First-principles data

With r2SCAN, we obtain for Ti3SbN in Imma a shear modulus μ of 51 GPa and a Young's modulus of elasticity of 139 GPa.
With r2SCAN, we obtain for Pb(SCN)Cl in Pnma a shear modulus μ of 14.6 GPa, a Young's modulus of elasticity of 37.9 GPa, a Poisson ratio of 0.30, a density ρ of 4.74 g/cm^3, a bulk modulus of 29.9 GPa and a universal anisotropy index (5G_V/G_R + K_V/K_R − 6) of 0.50.
Calculations on La3CuNi2O9 in P-3c1 with r2SCAN yield a shear modulus μ of 68 GPa and a Young's modulus of elasticity of 180 GPa.
With r2SCAN, we obtain for Sc5ZrNi4 in P4/mmm a shear modulus μ of 46.3 GPa, a Young's modulus of elasticity of 120 GPa, a Poisson ratio of 0.30, a density ρ of 5.32 g/cm^3, a bulk modulus of 100 GPa and a universal anisotropy index (5G_V/G_R + K_V/K_R − 6) of 0.04.
With r2SCAN, we obtain for Sc2CSb in P63/mmc a shear modulus μ of 62.5 GPa, a Young's modulus of elasticity of 157 GPa, a Poisson ratio of 0.25, a density ρ of 5.16 g/cm^3, a bulk modulus of 106 GPa and a universal anisotropy index (5G_V/G_R + K_V/K_R − 6) of 0.03.
Calculations on Fe3Co in P4/nmm with r2SCAN yield a shear modulus μ of 97.6 GPa, a Young's modulus of elasticity of 250 GPa, a Poisson ratio of 0.28, a density ρ of 8.17 g/cm^3, a bulk modulus of 192 GPa and a universal anisotropy index (5G_V/G_R + K_V/K_R − 6) of 0.73.
Calculations on Co6NiPt in Fm-3m with r2SCAN yield a shear modulus μ of 87 GPa and a Young's modulus of elasticity of 230 GPa.
With r2SCAN+rVV10, we obtain for Y5Nb2O12 in C2/m a shear modulus μ of 74 GPa and a Young's modulus of elasticity of 192 GPa.
Calculations on Fe(CO3)2 in P-3 with r2SCAN+U+rVV10 yield a shear modulus μ of 29.2 GPa, a Young's modulus of elasticity of 71.2 GPa, a Poisson ratio of 0.22, a density ρ of 3.17 g/cm^3, a bulk modulus of 37.5 GPa and a universal anisotropy index (5G_V/G_R + K_V/K_R − 6) of 3.9.
Calculations on HfZr2Pd4Sb4 in I-42m with r2SCAN yield a shear modulus μ of 45.9 GPa, a Young's modulus of elasticity of 121 GPa, a Poisson ratio of 0.32, a density ρ of 8.42 g/cm^3, a bulk modulus of 112 GPa and a universal anisotropy index (5G_V/G_R + K_V/K_R − 6) of 0.19.
Calculations on Mg2CdTeSe2 in Imm2 with r2SCAN+rVV10 yield a shear modulus μ of 15 GPa and a Young's modulus of elasticity of 41 GPa.
With r2SCAN, we obtain for Y2Ru3IrGe4 in P-4m2 a shear modulus μ of 73.9 GPa, a Young's modulus of elasticity of 191 GPa, a Poisson ratio of 0.29, a density ρ of 9.09 g/cm^3, a bulk modulus of 151 GPa and a universal anisotropy index (5G_V/G_R + K_V/K_R − 6) of 0.13.
With r2SCAN, we obtain for La4NiAg in P21/m a shear modulus μ of 14.1 GPa, a Young's modulus of elasticity of 37.0 GPa, a Poisson ratio of 0.31, a density ρ of 6.60 g/cm^3, a bulk modulus of 31.7 GPa and a universal anisotropy index (5G_V/G_R + K_V/K_R − 6) of 0.63.
With PBEsol, we obtain for L12 Ni3Sn in Pm-3m a shear modulus μ of 87 GPa and a Young's modulus of elasticity of 228 GPa.
In the lab, DySI (hexagonal) shows a density of 5.23 g/cm³ (X-ray density). With r2SCAN+rVV10, we obtain for DySI in Pmmn a shear modulus μ of 15.4 GPa, a Young's modulus of elasticity of 37.5 GPa, a Poisson ratio of 0.22, a density ρ of 5.26 g/cm^3, a bulk modulus of 15.2 GPa and a universal anisotropy index (5G_V/G_R + K_V/K_R − 6) of 3.1.
Calculations on Sr2Pd2In in C2/c with r2SCAN+rVV10 yield a shear modulus μ of 25 GPa and a Young's modulus of elasticity of 65 GPa.
With r2SCAN, we obtain for Sc3Ni11Ge4 in P63/mmc a shear modulus μ of 65.9 GPa, a Young's modulus of elasticity of 174 GPa, a Poisson ratio of 0.32, a density ρ of 7.64 g/cm^3, a bulk modulus of 163 GPa and a universal anisotropy index (5G_V/G_R + K_V/K_R − 6) of 0.06.
With r2SCAN, we obtain for BaAu3Si2 in C2/m a shear modulus μ of 28.4 GPa, a Young's modulus of elasticity of 76.0 GPa, a Poisson ratio of 0.34, a density ρ of 9.65 g/cm^3, a bulk modulus of 71.7 GPa and a universal anisotropy index (5G_V/G_R + K_V/K_R − 6) of 4.3.
Calculations on Nb2V2GeSi in P4mm with r2SCAN yield a shear modulus μ of 70.9 GPa, a Young's modulus of elasticity of 189 GPa, a Poisson ratio of 0.33, a density ρ of 7.17 g/cm^3, a bulk modulus of 190 GPa and a universal anisotropy index (5G_V/G_R + K_V/K_R − 6) of 14.
With r2SCAN, we obtain for SrCu3Hf4O12 in Im-3 a shear modulus μ of 104 GPa, a Young's modulus of elasticity of 267 GPa, a Poisson ratio of 0.29, a density ρ of 8.42 g/cm^3, a bulk modulus of 209 GPa and a universal anisotropy index (5G_V/G_R + K_V/K_R − 6) of 0.18.
With r2SCAN, we obtain for VWIrPt in Pmmm a shear modulus μ of 177 GPa, a Young's modulus of elasticity of 447 GPa, a Poisson ratio of 0.26, a density ρ of 17.9 g/cm^3, a bulk modulus of 314 GPa and a universal anisotropy index (5G_V/G_R + K_V/K_R − 6) of 0.78.
With r2SCAN, we obtain for Hf3Ge in P42/n a shear modulus μ of 68.8 GPa, a Young's modulus of elasticity of 175 GPa, a Poisson ratio of 0.28, a density ρ of 12.5 g/cm^3, a bulk modulus of 130 GPa and a universal anisotropy index (5G_V/G_R + K_V/K_R − 6) of 0.11.
Calculations on Tl5Te2Cl in I4/mcm with r2SCAN+rVV10 yield a shear modulus μ of 12 GPa and a Young's modulus of elasticity of 31 GPa.
Calculations on La3Ag2Si4 in C2/m with r2SCAN yield a shear modulus μ of 50.8 GPa, a Young's modulus of elasticity of 127 GPa, a Poisson ratio of 0.25, a density ρ of 5.97 g/cm^3, a bulk modulus of 83.3 GPa and a universal anisotropy index (5G_V/G_R + K_V/K_R − 6) of 0.20.